DFT results

At the r²SCAN+rVV10 level, BiSn3Se6 [P21/m] shows a geometric thickness of one layer (without vdW radii) of 11.32 Å, a repeat distance per layer in the bulk of 10.11 Å and a minimum interlayer atom–atom distance of 3.35 Å.
According to r²SCAN+U, FeV(PO4)2 [P21/m] has a stiffness coefficient c44 of 60.1 GPa, a stiffness coefficient c55 of 45.4 GPa, a stiffness coefficient c66 of 48.1 GPa, a stiffness coefficient c15 of -2.9 GPa, a stiffness coefficient c25 of -1.4 GPa and a stiffness coefficient c35 of 3.3 GPa.
At the r²SCAN level, a (11-1) slab of monoclinic Pd4B [C2/c] (Pd-terminated, with Pd, Pd and PdB beneath) shows an E_vac − EF of 4.43 eV.
According to r²SCAN, tetragonal Ti2Rh3Zn [P4/mmm] has a Bader partial charge averaged over Ti sites of 1.52 e, a Bader partial charge averaged over Rh sites of -1.12 e and a Bader partial charge averaged over Zn sites of 0.32 e.
According to r²SCAN+rVV10, monoclinic K3Ag3Ta2Se8 [C2/c] has a K 3p orbital occupancy per atom of 6.0, an occupied K 3p band center relative to the valence band maximum of -13.72 eV, an Ag 4d orbital occupancy per atom of 9.8, an occupied Ag 4d band center relative to the valence band maximum of -3.77 eV, a Ta 5d orbital occupancy per atom of 3.8 and a Se 4p orbital occupancy per atom of 4.7.
According to r²SCAN+rVV10, triclinic C24H32N10NiO10 [P-1] has a spin splitting between the valence band edges of 0.07 eV and an absolute difference between majority- and minority-spin CBM energies of 0.00 eV.
According to r²SCAN+rVV10, monoclinic K3NdSm2Se6 [C2/m] has a formation energy per atom of -2.04 eV/atom.
At the r²SCAN shifted to the HSE06 gap level, tetragonal SrB2C2 [I4/mcm] shows an ordinary refractive index at 589 nm of 3.15 and a refractive index nc at 589 nm of 1.92.
According to r²SCAN, monoclinic ScZn11Ga [C2/m] has a hyperbolic spectral bandwidth Δ(ħω) of 0.00 eV and an interband ε2 averaged over 800–2500 nm of 43.
At the r²SCAN level, monoclinic NiRu2Ir3 [P21/m] shows a D(EF) with spin-orbit interaction of 0.88 per eV per atom and a SOC-corrected cohesive energy of 6.00 eV/atom.
According to r²SCAN+rVV10, NbPd3 (112) on top of ZrB2 (0001) has a work of separation W_sep of 5.04 J m-2, a shortest nearest-neighbour distance across the interface of 2.25 Å and a Φ(NbPd3) − Φ(ZrB2) of -1.22 eV.
At the r²SCAN level, trigonal Nb3CrAl2Si2 [P3m1] shows a formation energy per atom of -0.01 eV/atom.